Computed values

[r2SCAN+rVV10 with HSE06 band edges] cubic BaZrO₃(110)/tetragonal BaTiO₃(100) heterojunction: valence offset (film less substrate) = 0.0925 eV, conduction offset (film less substrate) = 1.49 eV
[HSE06+SOC] GaN/Al0.8125Ga0.1875N on GaN(0001): electron barrier from the first layer into the second = 1.021 eV, theoretical first layer's gap = 3.223 eV, theoretical second layer's gap = 4.669 eV
[HSE06 hybrid DFT] Cs4Zn3F10 in Cmce, (001) surface, ending in half a plane of F over Zn, from the bulk band edges: surface ionization energy = 8.6 eV
[r2SCAN meta-GGA] Ti₂Ta₂Mo₃ in C2/m: resistivity times mean free path along worst axis = 11.8 ×10⁻¹⁶ Ω m²
[r2SCAN+U+rVV10] K3Cu2NiBr9 in C2/m: electrons per atom (filled shells, K 3p) = 6.0, band centre from the valence band top (filled shells, K 3p) = -12.41 eV, electrons per atom (filled shells, Cu 3d) = 9.6, band centre from the valence band top (filled shells, Cu 3d) = -3.20 eV, electrons per atom (filled shells, Ni 3d) = 8.3, band centre from the valence band top (filled shells, Ni 3d) = -3.75 eV
[r2SCAN+rVV10] KLiRuBr₆ in P312: formation energy = -1.0 eV per atom
[r2SCAN meta-GGA] La6RuIrPt2 in R3: electrons per atom (filled shells, Ir 5d) = 8.0, band centre from the Fermi level (filled shells, Ir 5d) = -2.70 eV, electrons per atom (filled shells, Pt 5d) = 8.9, band centre from the Fermi level (filled shells, Pt 5d) = -3.79 eV
[HSE06 hybrid DFT] ScHfSb in P4/nmm, substitutional In impurity at the Sb site, sublattice concentration 1/8: density of states within about 0.4 eV of the Fermi level = 0.551 states/eV per atom
[r2SCAN meta-GGA] SrPd₄P₆ in C2/c: nearest neighbours (P–P) = 2.18 Å, nearest neighbours (Pd–P) = 2.35 Å, nearest neighbours (Sr–Pd) = 2.83 Å
[r2SCAN with HSE06 band edges] ordered MgSe₀.₂S₀.₈ in I4/mmm, S on the Se site, in the growth regime where the defect forms most readily (remark: Its formation energy is below zero at every Fermi level, so either the crystal takes up this defect in bulk, or a competing phase that would limit it isn't listed): formation energy with Fermi level at valence band top (charge +2) = 0.16 eV, formation energy with Fermi level at valence band top (charge +1) = -0.21 eV, formation energy with Fermi level at valence band top (charge 0) = -0.12 eV
[r2SCAN meta-GGA] VReP₂ in P3̄m1: volume = 14 Å³ per atom
[the study of doping limits (r2SCAN, against HSE06's band edges)] geikielite (MgTiO3) in R-3: n-type doping limit below the conduction-band bottom = 0.32 eV, p-type doping limit above the valence-band top = 2.07 eV
[r2SCAN meta-GGA] SrCaCuO₃ in Imm2 (remark: without LO-TO splitting): highest zone-center phonon frequency = 584 cm⁻¹
[r2SCAN with HSE06 band edges] ErMoO4Cl in C2/m, Cl on O's site, site 8j at 0.2 0.31 0.15 (remark: further charges may be stable; 4f levels left out): transition level above valence band (+1/0) = 2.36 eV, transition level below conduction band (+1/0) = 1.40 eV
[r2SCAN meta-GGA] Al₂Mo₃O₁₂ in Pbcn, (0 1 0) surface, terminated by 4 O over Mo and 2 Mo, from the bulk band edges: surface electron affinity = 6.0 eV
[PBEsol+DMFT] FeCu₄S₄ in I4̄2m, substitutional Mn impurity at the Fe site, sublattice concentration 1/4: largest lasting moment of a d shell in the paramagnet = 3.620 μB, largest instantaneous moment of a d shell = 3.807 μB